Computed values

When GeBr2Cl2 [F-43m] (carriers: electrons) is calculated with a thermal average over PBEsol's bands (fitted to HSE06's), the conduction-band conductivity mass m*_σ based on HSE06 band energies is 0.436 m0.